First-principles data

Measurements on InGaO3 (β-Ga2O3 type, C2/m) find a band gap of 3.3 eV (approximate).
Q: What does G0W0 from r²SCAN give for hexagonal InGaO3?
A: The G0W0 onset of fast impact ionisation for electrons is 11.69 eV, the calculated G0W0 quasiparticle gap used in the ionisation rate calculation is 3.69 eV, the onset of fast hole impact ionization (II) in one-shot GW is 11.6 eV and the electron lifetime τ(Ec + 15 eV) from G_0W_0 is 3.56 fs.